{"formula": "ZnSn₂", "sg": "Fm-3m", "xc": "r2SCAN", "mean net atomic charge of Zn from Bader analysis [e]": -0.03, "mean net atomic charge of Sn from Bader analysis [e]": 0.01}
{"formula": "IrSbAs", "sg": "P2₁/c", "xc": "r2SCAN", "mean net atomic charge of Ir from Bader analysis [e]": -0.56, "mean net atomic charge of Sb from Bader analysis [e]": 0.61, "mean net atomic charge of As from Bader analysis [e]": -0.04}
{"formula": "Cu₄GaTe₅", "sg": "R3m", "xc": "r2SCAN+rVV10", "mean net atomic charge of Cu from Bader analysis [e]": 0.20, "mean net atomic charge of Ga from Bader analysis [e]": 0.63, "mean net atomic charge of Te from Bader analysis [e]": -0.29}
{"formula": "Ba₄TiIr₂O₁₀", "sg": "Cmc2₁", "xc": "r2SCAN", "mean net atomic charge of Ba from Bader analysis [e]": 1.60, "mean net atomic charge of Ti from Bader analysis [e]": 2.23, "mean net atomic charge of Ir from Bader analysis [e]": 1.63, "mean net atomic charge of O from Bader analysis [e]": -1.19}
{"formula": "SrNbO₃", "sg": "P4/mbm", "xc": "r2SCAN", "mean net atomic charge of Sr from Bader analysis [e]": 1.63, "mean net atomic charge of Nb from Bader analysis [e]": 2.48, "mean net atomic charge of O from Bader analysis [e]": -1.37}
{"formula": "antifluorite dimagnesium germanide", "xc": "r2SCAN", "mean net atomic charge of Mg from Bader analysis [e]": 1.55, "mean net atomic charge of Ge from Bader analysis [e]": -3.10}
{"formula": "Sr2YRh4Sn3", "sg": "P-4m2", "xc": "r2SCAN", "mean net atomic charge of Sr from Bader analysis [e]": 1.40, "mean net atomic charge of Y from Bader analysis [e]": 1.55, "mean net atomic charge of Rh from Bader analysis [e]": -1.10, "mean net atomic charge of Sn from Bader analysis [e]": 0.01}
{"formula": "UWC₂", "sg": "Pnma", "xc": "r2SCAN", "mean net atomic charge of U from Bader analysis [e]": 1.89, "mean net atomic charge of W from Bader analysis [e]": 1.39, "mean net atomic charge of C from Bader analysis [e]": -1.64}
{"formula": "BaErCuSe₃", "sg": "Cmcm", "xc": "r2SCAN+rVV10", "mean net atomic charge of Ba from Bader analysis [e]": 1.45, "mean net atomic charge of Er from Bader analysis [e]": 1.88, "mean net atomic charge of Cu from Bader analysis [e]": 0.30, "mean net atomic charge of Se from Bader analysis [e]": -1.21}
{"formula": "Mg₃CuAg₄", "sg": "I4/mmm", "xc": "r2SCAN", "mean net atomic charge of Mg from Bader analysis [e]": 1.56, "mean net atomic charge of Cu from Bader analysis [e]": -0.09, "mean net atomic charge of Ag from Bader analysis [e]": -1.15}
{"formula": "BiSc₄TeSe₂", "sg": "P2/m", "xc": "r2SCAN", "mean net atomic charge of Bi from Bader analysis [e]": -1.53, "mean net atomic charge of Sc from Bader analysis [e]": 1.55, "mean net atomic charge of Te from Bader analysis [e]": -1.38, "mean net atomic charge of Se from Bader analysis [e]": -1.65}
{"formula": "Sr₂Ca₃Si₇", "sg": "P-62m", "xc": "r2SCAN", "mean net atomic charge of Sr from Bader analysis [e]": 1.33, "mean net atomic charge of Ca from Bader analysis [e]": 1.33, "mean net atomic charge of Si from Bader analysis [e]": -0.95}